Simulation summary

Within DFT (r2SCAN), rhombohedral Ca₃SnSe₄ (calcium tin selenide) [R-3m, rhombohedral] is found to have a volume of the unit cell (hexagonal axes, 24 atoms) of 639.8 Å³.

cubic Ba₃SrS₄ (barium strontium sulfide) [Pm-3m, cubic] was studied in DFT (PBE), where its cell volume equals 257.5 Å³, its number of formula units Z equals 1 and its volume per atom equals 32.19 Å³.

Within r2SCAN+rVV10, orthorhombic NbCuSiSb [Cmcm, orthorhombic] is found to have a unit cell volume (Z = 40) of 2634 Å³.

hexagonal In₂GaAlS₆ (indium gallium aluminum sulfide) [P-6m2, hexagonal] was studied in SevenNet-0 (machine-learned potential), where its unit cell volume equals 215.7 Å³ and its number of formula units Z equals 1.

rhombohedral Lu₃ZnP₃S [R3m, rhombohedral] was studied in r2SCAN+rVV10, where its cell volume (hexagonal axes, 24 atoms) equals 494.6 Å³ and its volume per atom equals 20.61 Å³.

HgBe3S3Se [Pmm2] was studied in DFT (LDA), where its conventional cell volume equals 134.6 Å³ and its number of atoms in the cell equals 8.

Within TM, rhombohedral Ta₂VN₃ (tantalum vanadium nitride) [R32, rhombohedral] is found to have a unit cell volume (hexagonal axes, Z = 3) of 182.1 Å³ and a volume per atom of 10.12 Å³.

Within DFT (r2SCAN), orthorhombic YbAgRuSi₂ (ytterbium silver ruthenium silicide) [F222, orthorhombic] (remark: doubtful) is found to have a volume of the conventional unit cell (20 atoms) of 341.8 Å³.

triclinic Hf₃ZrO₈ (hafnium zirconium oxide) [P1, triclinic] was studied in DFT (r2SCAN), where its unit cell volume equals 139.2 Å³ and its number of atoms in the cell equals 12.

hexagonal ZnGa₂HfO₆ (zinc gallium hafnium oxide) [P-6m2, hexagonal] was studied in r2SCAN+D3(BJ), where its volume of the conventional unit cell equals 114.5 Å³, its number of atoms in the cell equals 10 and its volume per atom equals 11.45 Å³.

Within hybrid DFT (HSE06), cubic Hf₃TaO (hafnium tantalum oxide) [Pm-3m, cubic] is found to have a cell volume V (Z = 1) of 87.63 Å³.

Within DFT (LDA), hexagonal ScSH [P-6m2, hexagonal] is found to have a volume of the conventional unit cell (Z = 1) of 34.92 Å³.